{"compound": "MgCu2-type SrPt2", "system": "compare: elements", "method": "LDA", "band gap calculated within the local density approximation [eV]": 0.00, "experimental value": "band gap = 0 eV (C15, a metal, no gap)"}